* K2NiO2 (space group Ibam, #72): r²SCAN magnetic moment 0.00 μB/formula unit
* CuFeSe2 (space group P-42m): r2SCAN+rVV10 (remark: in its own antiferromagnetic order) M_tot per f.u. 0.00 μB
* TiVP2S6 (space group C2, #5): LDA (remark: doubtful; another spin order may be lower) magnetic moment per formula unit 1.00 μB
* AuTlMn3O8 (space group Cm, #8): vdW-DF-cx (remark: another spin order may be lower) total spin moment 8.08 μB/formula unit
* ScV5C5 (space group P2/m, #10): r²SCAN total magnetic moment per formula unit 0.00 μB
* NaScZrO4 (space group Pmc21, #26): r²SCAN total spin moment 0.00 μB/formula unit
* NiIn3 (space group I4/mmm): r²SCAN total spin moment per formula unit 0.00 μB
* LiPaP2 (space group P21/c, #14): r2SCAN+rVV10 total spin moment 0.00 μB/formula unit
* MgMnSe2 (space group P-4m2, #115): r2SCAN+rVV10 net magnetic moment 0.00 μB per formula unit
* CsCuF3 (space group I4/mcm, #140): r2SCAN+rVV10 magnetic moment 0.00 μB/formula unit
* SrAgCoF6 (space group Cc, #9): r²SCAN (remark: another spin order may be lower) total magnetic moment 4.00 μB/formula unit
* CI4 (space group I-42m, #121): r2SCAN+rVV10 total spin moment per formula unit 0.00 μB
* Zn2FeScO5 (space group P63/mmc, #194): r2SCAN+U net moment 0.00 μB/formula unit
* Pd5Ga3 (space group Pbam, #55): PBE total spin moment per formula unit 0.00 μB
* BaFeF5 (space group P21/c): r2SCAN+U net magnetic moment 0.00 μB per formula unit
* Ru2IrO5 (space group C2/c, #15): r²SCAN magnetic moment 0.00 μB/formula unit
* LiHF2 (space group P3221, #154): HSE06 magnetic moment per formula unit 0.00 μB
* Co3Rh (space group Pm-3m, #221): PBEsol magnetic moment 5.51 μB/formula unit
* LaSeBr (space group R-3m, #166): r2SCAN+rVV10 total spin moment per formula unit 0.00 μB
* Mn2Ni3Cu (space group P4/mmm): N12 (remark: another spin order may be lower) total magnetic moment per formula unit 8.67 μB
* CrTiO4 (space group P2/c): r2SCAN+U magnetic moment 2.00 μB per formula unit
* SrCoSbO5 (space group C2/c, #15): r2SCAN+U magnetic moment 0.00 μB/formula unit
* Ta7In2C6 (space group P-3m1, #164): r²SCAN total magnetic moment per formula unit 0.00 μB
* CdIr2S4 (space group Fd-3m, #227): r²SCAN magnetic moment 0.00 μB per formula unit
* VPd6In (space group P4/mmm, #123): r2SCAN+SOC (remark: other calculations of this phase find no net moment) total magnetization 1.14 μB per formula unit
* LiNi2FeO4 (space group I-4m2, #119): r2SCAN+U total magnetic moment 0.00 μB per formula unit
* Tl2WO6 (space group P321, #150): r²SCAN magnetic moment per formula unit 0.00 μB
* Nb3Mo3AlSn (space group R3, #146): r2SCAN+rVV10 magnetic moment per formula unit 0.00 μB
* Ba3Mg8Ge6 (space group I4/mmm, #139): r²SCAN net moment per formula unit 0.00 μB
* Be2VN3 (space group Cc, #9): r²SCAN magnetic moment 0.00 μB/formula unit
* Ta2NS2 (space group R-3m, #166): r2SCAN+rVV10 (remark: the magnetic order is undecided) magnetic moment 0.94 μB/formula unit
* Ba6Bi2PS (space group P21/c): r2SCAN+rVV10 total magnetization 0.99 μB per formula unit